Simulation summary

compound & space group & functional & result \\
\hline
BaSeS$_3$ & P2$_1$/m, #11 & SevenNet-l3i5 (machine-learned potential) & unit cell volume (Z = 2) 290.1 Å³ \\
YSc$_2$N$_3$ & P$\bar{3}$m1, #164 & PBEsol & unit cell volume (Z = 2) 146.1 Å³ \\
ZnLaNa$_3$S$_4$ & R3m, #160 & r2SCAN+rVV10 & unit cell volume (hexagonal axes, Z = 3) 602.6 Å³ \\
TiGe$_2$NbO$_6$ & P1, #1 & r2SCAN & unit cell volume 300.6 Å³; number of atoms in the cell 20 \\
lithium calcium aluminium fluoride & P312, #149 & HSE06 & unit cell volume 105.5 Å³; number of atoms in the cell 9 \\
ZnMg$_3$Li & R3m, #160 & r2SCAN & unit cell volume (hexagonal axes, Z = 3) 283.2 Å³ \\
Nb$_2$HfYGe$_2$ & P4mm, #99 & SCAN & unit cell volume 117.4 Å³; number of atoms in the cell 6 \\
Al$_8$Pt$_4$RhIr & P2/m, #10 & rev-vdW-DF2 & unit cell volume (14 atoms) 213.9 Å³ \\
Pt$_8$LaAs$_2$ & C2/m, #12 & r2SCAN & unit cell volume (22 atoms) 381.0 Å³ \\
TiCuNi4 & R3m & r2SCAN & unit cell volume (hexagonal axes, Z = 3) 208.8 Å³ \\
ordered Hf$_{0.5}$Zr$_{0.5}$O$_2$ & I4$_1$/a, #88 & MACE-MPA-0+D3(BJ) (machine-learned potential) & unit cell volume (24 atoms) 271.5 Å³; volume per atom 11.31 Å³ \\
SnGeSe2 & Fd-3m & OFR2 & unit cell volume (64 atoms) 1531 Å³ \\
GaTa$_2$C MAX phase & - & revTPSS & unit cell volume 112.1 Å³; number of atoms in the cell 8 \\
InPb$_2$CsO$_6$ & Immm, #71 & r2SCAN+rVV10 & unit cell volume (40 atoms) 722.4 Å³ \\
AuZn$_3$Pt$_4$ & Fmm2, #42 & PBEsol & unit cell volume 470.7 Å³; number of formula units Z 4 \\
Ta$_2$Ti$_2$N$_3$ & Fmmm, #69 & r2SCAN & unit cell volume 315.8 Å³; number of atoms in the cell 28; volume per atom 11.28 Å³ \\
CdMn$_2$P$_2$ & P$\bar{3}$m1, #164 & r2SCAN & unit cell volume 91.25 Å³; number of atoms in the cell 5 \\
YAgSn & P63mc & PBE & unit cell volume (6 atoms) 144.5 Å³; volume per atom 24.09 Å³ \\
B$_4$AsP$_3$ & P$\bar{4}$3m, #215 & HSE06 & unit cell volume 96.40 Å³; number of formula units Z 1; volume per atom 12.05 Å³ \\
Bi$_2$Rb$_6$SC$_4$O$_{16}$ & Fd$\bar{3}$, #203 & MACE-MPA-0 (machine-learned potential) & unit cell volume 4146 Å³; number of formula units Z 8 \\
Tm2Rh3Al9 & Cmcm & r2SCAN & unit cell volume 911.7 Å³; number of formula units Z 4 \\
CsGeB$_3$O$_7$ & Pna2$_1$, #33 & r2SCAN+rVV10 & unit cell volume 642.2 Å³; number of formula units Z 4 \\
Hf$_2$ZrBa$_3$O$_9$ & P4/mmm, #123 & PBEsol & unit cell volume (Z = 1) 216.8 Å³ \\
Bi$_3$SbSe$_6$ & R$\bar{3}$m, #166 & GFN1-xTB (tight binding) & unit cell volume (hexagonal axes, Z = 6) 1559 Å³ \\